DFT results

PET-MAD-S 1.6 (machine-learned potential) predicts that BiCs2I6Na (Fm-3m, cubic) has a cell volume of 1873 Å³ and a number of atoms in the cell of 40.

PBEsol gives Cr3S4 (R-3) a cell volume (hexagonal axes, Z = 6) of 649.2 Å³.

PBEsol predicts that chalcopyrite-type Sb2SnZn has a cell volume of 496.5 Å³ and a number of atoms in the cell of 16.

RPBE predicts that Pb2STe2Zn (P3m1, trigonal) has a cell volume of 232.3 Å³, a number of formula units Z of 1 and a volume per atom of 38.71 Å³.

AM05 predicts that Cu2O2S2Sr2Zn (I4/mmm, tetragonal) has a cell volume of 278.0 Å³, a number of atoms in the cell of 18 and a volume per atom of 15.44 Å³.

PBEsol gives Al3BGa2N6 (P31m, trigonal) a cell volume of 118.2 Å³, a number of formula units Z of 1 and a volume per atom of 9.847 Å³.

MACE-MPA-0 (machine-learned potential) gives B2CoFe3 (Fmm2, orthorhombic) a cell volume of 213.8 Å³ and a number of formula units Z of 4.

PET-OMAD-S (machine-learned potential) gives AgGaTe2 (P-4m2, tetragonal) a cell volume (Z = 1) of 120.5 Å³.

r2SCAN predicts that PdTe (R3m, rhombohedral) has a cell volume (hexagonal axes, Z = 9) of 409.1 Å³.

HSE06 gives O4PbZr (I41md, tetragonal) a cell volume of 319.4 Å³ and a number of formula units Z of 4.

r2SCAN predicts that Ba3Nb5O15 (P4/mbm) has a cell volume (Z = 2) of 637.1 Å³.

r2SCAN gives Pb3SnC2 (P-3m1) a cell volume (Z = 2) of 302.7 Å³.